Simulation summary

rhombohedral ordered PbS₀.₅Se₀.₅ (R-3m, rhombohedral) by PBE → cell volume (hexagonal axes) 342.5 Å³, number of atoms in the cell 12